First-principles data

vdW-DF-C09 run on FeNi2O3 (space group P-3m1) (remark: not the ground state) finished: unit cell volume (Z = 1) = 54.43 Å³
SCAN run on RbPN2 (space group Fd-3m) finished: unit cell volume = 415.4 Å³, number of atoms in the cell = 32, volume per atom = 12.98 Å³
optB86b-vdW run on tin(II) oxide (space group Pmn2_1, orthorhombic) finished: cell volume V (4 atoms) = 73.50 Å³
PET-OMat-S (machine-learned potential) run on barium fluorotitanate (space group R-3m, rhombohedral) finished: unit cell volume (hexagonal axes) = 361.2 Å³, number of formula units Z = 3, volume per atom = 15.05 Å³
MACE-MPA-0 (machine-learned potential) run on BiSeO (space group I4/mmm, tetragonal) finished: volume of the unit cell = 254.1 Å³, number of formula units Z = 4, volume per atom = 21.18 Å³
revTPSS run on potassium red bronze (Mo3KO9) finished: volume of the unit cell = 759.2 Å³, number of atoms in the cell = 52, volume per atom = 14.60 Å³
r2SCAN+rVV10 run on PtMo2ReTe8 (space group P2/m, monoclinic) finished: volume of the unit cell (12 atoms) = 309.1 Å³
MACE-MPA-0+D3(BJ) (machine-learned potential) run on Zr2HfS6 (space group C2/m, monoclinic) finished: unit cell volume (Z = 2) = 394.0 Å³
r2SCAN+rVV10 run on RhLu3O6 (space group R3, rhombohedral) finished: unit cell volume (hexagonal axes) = 379.5 Å³, number of formula units Z = 3, volume per atom = 12.65 Å³
r²SCAN run on Hf2Ru (space group I4/mmm) finished: conventional cell volume (6 atoms) = 110.7 Å³
r²SCAN run on Zr3Ti3Ga2P (space group P-62m) finished: unit cell volume = 160.3 Å³, number of atoms in the cell = 9
PBE run on SnGeS3Se (space group C2/m) finished: cell volume V = 564.4 Å³, number of atoms in the cell = 24
BEEF-vdW run on Sn2Hf2O (space group P4/mmm, tetragonal) finished: cell volume (Z = 1) = 100.2 Å³, volume per atom = 20.03 Å³
r²SCAN run on GaBaSiH (space group P3m1, trigonal) finished: unit cell volume = 83.00 Å³, number of atoms in the cell = 4
r²SCAN run on Pt7Li (space group Fm-3m, cubic) finished: conventional cell volume = 474.0 Å³, number of atoms in the cell = 32, volume per atom = 14.81 Å³
r2SCAN+rVV10 run on TlRbP2Se6 (space group Imm2, orthorhombic) finished: unit cell volume = 573.0 Å³, number of formula units Z = 2
PBE run on zinc-blende boron monophosphide (space group F-43m, cubic) finished: unit cell volume = 94.16 Å³, number of formula units Z = 4, volume per atom = 11.77 Å³
PET-OMat-S (machine-learned potential) run on Cr2MoTi (space group Fm-3m, cubic) finished: unit cell volume (16 atoms) = 218.7 Å³
r²SCAN run on Al2La3O7 (space group I4/mmm, tetragonal) finished: cell volume V (Z = 2) = 287.5 Å³, volume per atom = 11.98 Å³
PBE run on ZrSi6C4Ge3 (space group R3m, rhombohedral) finished: volume of the unit cell (hexagonal axes, 42 atoms) = 626.3 Å³, volume per atom = 14.91 Å³
PET-OMat-S (machine-learned potential) run on HgZnSnS4 (space group I-4) finished: cell volume = 357.5 Å³, number of formula units Z = 2
r²SCAN run on Mg2Zn5CdO8 (space group P1) finished: volume of the unit cell = 197.7 Å³, number of atoms in the cell = 16
r²SCAN run on YTa2CrC4 (space group Cmcm) finished: unit cell volume = 387.2 Å³, number of atoms in the cell = 32
MACE-MPA-0 (machine-learned potential) run on CoFe3Mn6Ge6 (space group P312, trigonal) finished: volume of the unit cell (16 atoms) = 211.6 Å³